When Hf2Al [P-62m, no. 189] is calculated with PET-MAD-S 1.6 (machine-learned potential), the unit cell volume is 123.4 Å³ and the number of atoms in the cell is 6.

When Na6AuBi2 [P6_3/mcm, no. 193] is calculated with r2SCAN meta-GGA, the unit cell volume is 481.7 Å³, the number of atoms in the cell is 18 and the volume per atom is 26.76 Å³.

When CaMn2Si2 [I4/mmm, no. 139] is calculated with DFT (PBE), the unit cell volume is 162.0 Å³ and the number of formula units Z is 2.

We ran PET-OMat-S (machine-learned potential) on chromium vanadate [P-42_1m, no. 113] and found that its unit cell volume (12 atoms) is 123.6 Å³.

We ran r2SCAN meta-GGA on CaIrP [I4_1md, no. 109] and found that its unit cell volume is 229.4 Å³, its number of atoms in the cell is 12 and its volume per atom is 19.11 Å³.

We ran r2SCAN meta-GGA on NaBa2La(CN2)4 [P422, no. 89] and found that its unit cell volume is 236.2 Å³ and its number of formula units Z is 1.

We ran r2SCAN+rVV10 on Hf2BF2 [P-3m1, no. 164] and found that its unit cell volume (5 atoms) is 65.00 Å³ and its volume per atom is 13.00 Å³.

When ordered LiIn1.5Al0.5 [Pmma, no. 51] is calculated with r2SCAN meta-GGA, the unit cell volume is 250.2 Å³, the number of atoms in the cell is 12 and the volume per atom is 20.85 Å³.

When perovskite YVO3 [Pnma, no. 62] is calculated with r2SCAN meta-GGA, the unit cell volume is 224.4 Å³ and the number of atoms in the cell is 20.

We ran r2SCAN meta-GGA on Co2Si [P63/mmc] and found that its unit cell volume is 61.99 Å³, its number of atoms in the cell is 6 and its volume per atom is 10.33 Å³.

We ran r2SCAN meta-GGA on Ni6HfAl [P-6m2, no. 187] and found that its unit cell volume (Z = 1) is 94.76 Å³.

We ran DFT (PBEsol) on titanium dioxide [P3_121, no. 152] and found that its unit cell volume is 176.8 Å³, its number of atoms in the cell is 9 and its volume per atom is 19.65 Å³.

We ran DFT (PBEsol) on Ga3Al2As2Sb3 [Imm2, no. 44] and found that its unit cell volume is 527.8 Å³ and its number of atoms in the cell is 20.

When Cs2TaCl6 [Fm-3m, no. 225] is calculated with SevenNet-l3i5 (machine-learned potential), the unit cell volume is 1215 Å³ and the number of atoms in the cell is 36.

We ran DFT (PBEsol) on calcium digermanide [P-3m1, no. 164] and found that its unit cell volume (3 atoms) is 67.59 Å³ and its volume per atom is 22.53 Å³.

We ran DFT (PBEsol) on FeNi2Te4 [C2/m, no. 12] and found that its unit cell volume (Z = 2) is 268.4 Å³.

We ran r2SCAN+rVV10 on AgSbH2Cl8 [C2/m, no. 12] and found that its unit cell volume is 560.6 Å³, its number of atoms in the cell is 24 and its volume per atom is 23.36 Å³.

We ran vdW-DF3-opt2 on ScSiTe3 [R-3, no. 148] and found that its unit cell volume (hexagonal axes) is 896.1 Å³ and its number of atoms in the cell is 30.

We ran r2SCAN meta-GGA on NaGdS2 [R-3m] and found that its unit cell volume (hexagonal axes, 12 atoms) is 278.2 Å³ and its volume per atom is 23.18 Å³.

When Sr2TaN3 [C2/c, no. 15] is calculated with HSE06 hybrid DFT, the unit cell volume is 853.6 Å³ and the number of atoms in the cell is 48.

When MgNi2Ge [Fm-3m, no. 225] is calculated with r2SCAN meta-GGA, the unit cell volume is 199.4 Å³ and the number of atoms in the cell is 16.

We ran r2SCAN meta-GGA on BaLuSnS [Cmcm, no. 63] and found that its unit cell volume is 462.2 Å³ and its number of formula units Z is 4.

We ran r2SCAN meta-GGA on Fr2KScBr2Cl4 [I4/mmm, no. 139] and found that its unit cell volume (Z = 2) is 698.6 Å³.

When Co3Ge4 [C2/m, no. 12] is calculated with DFT (PBEsol), the unit cell volume (Z = 2) is 191.2 Å³.

We ran DFT (PBEsol) on PbMn2Cl6 [P-31m, no. 162] and found that its unit cell volume (Z = 1) is 222.4 Å³.

We ran MACE-MPA-0 (machine-learned potential) on Zr6CSb [R-3] and found that its unit cell volume (hexagonal axes) is 492.9 Å³, its number of formula units Z is 3 and its volume per atom is 20.54 Å³.

We ran r2SCAN meta-GGA on HfZrTiSiS8 [I-4, no. 82] and found that its unit cell volume (24 atoms) is 463.1 Å³ and its volume per atom is 19.30 Å³.

We ran DFT (PBEsol) on Ge3Hf3N8 [P-6, no. 174] and found that its unit cell volume (14 atoms) is 203.0 Å³ and its volume per atom is 14.50 Å³.

We ran PET-OMat-S (machine-learned potential) on Fe6SnGe2Si3 [P3m1, no. 156] and found that its unit cell volume (12 atoms) is 169.3 Å³.

We ran r2SCAN meta-GGA on Ho2ScHfRe4Os4 [P3m1, no. 156] and found that its unit cell volume is 208.7 Å³ and its number of formula units Z is 1.

We ran HSE06 hybrid DFT on Mg2Cd3AgCu2 [C222, no. 21] and found that its unit cell volume is 285.9 Å³ and its number of atoms in the cell is 16.

We ran DFT (PBE) on MnFePtCo5 [Pmmm, no. 47] and found that its unit cell volume is 95.54 Å³, its number of atoms in the cell is 8 and its volume per atom is 11.94 Å³.